First-principles data

compound; space group; method; result
Al₂S₂Se; C2/m; rVV10; "volume of the conventional unit cell 441.5 Å³; number of formula units Z 4"
Pr₃UO₆Cl₃; P6₃/m; r²SCAN; unit cell volume (Z = 2) 434.5 Å³
V₆Au₄Al₂C₃; R-3m; r²SCAN; unit cell volume (hexagonal axes, Z = 3) 592.2 Å³
Y4Cu2ZnGa; R-3m; GGA-PBEsol; "volume of the conventional unit cell (hexagonal axes, Z = 3) 507.1 Å³; volume per atom 21.13 Å³"
Mn₂V₃F₁₂; C2; r2SCAN+U; "cell volume 429.4 Å³; number of formula units Z 2"
SrRuSb₂; P4/nmm; r2SCAN+D3(BJ)-ATM; "unit cell volume 209.8 Å³; number of atoms in the cell 8; volume per atom 26.22 Å³"
CdPtSn; F-43m; HSE; unit cell volume (Z = 4) 259.9 Å³
Sc2SeS; R-3m; optB88-vdW; "unit cell volume (hexagonal axes) 229.1 Å³; number of formula units Z 3; volume per atom 19.09 Å³"
Rb2AgNbS4; Fddd; HSE; "cell volume V 1986 Å³; number of formula units Z 8"
Pb3Sn2Se2Te3; C2/m; r²SCAN; volume of the conventional unit cell (Z = 2) 632.9 Å³
Ti₂ONF₂; P4/mmm; r²SCAN; "unit cell volume 64.08 Å³; number of formula units Z 1"
PbCrF₆; R-3; r²SCAN; unit cell volume (hexagonal axes, Z = 3) 355.6 Å³
Zr₂CoIr₃In₂; C222; HSEsol; "cell volume 258.7 Å³; number of atoms in the cell 16"
B2PN; P-4m2; GGA-PBE; "cell volume V (Z = 1) 35.11 Å³; volume per atom 8.777 Å³"
NpB12; Fm-3m; r²SCAN; volume of the conventional unit cell (52 atoms) 419.9 Å³
CuHgTlTe3; Cm; GGA-PBEsol; unit cell volume (Z = 2) 381.9 Å³
Co2NiPt; Pmma; r²SCAN; volume of the unit cell (8 atoms) 95.84 Å³
Na2Ga3; I4/mmm; r2SCAN+rVV10; "unit cell volume (Z = 4) 454.2 Å³; volume per atom 22.71 Å³"
Ta₂Cr; P4₂/mnm; r2SCAN+rVV10; volume of the conventional unit cell (30 atoms) 486.3 Å³
RuCu; P4/mmm; revPBE; volume of the unit cell (Z = 1) 26.69 Å³
willemite-II Si3N4; I-43d; MACE-MPA-0+D3(BJ) (machine-learned potential); unit cell volume (28 atoms) 268.2 Å³
YTaO₄; Cmmm; GGA-PBE; "cell volume V 160.5 Å³; number of formula units Z 2"
K2DyHoO4; P2/m; r²SCAN; "volume of the unit cell 127.0 Å³; number of formula units Z 1"
Y4Ge2N; I4/mmm; r²SCAN; cell volume (Z = 2) 319.5 Å³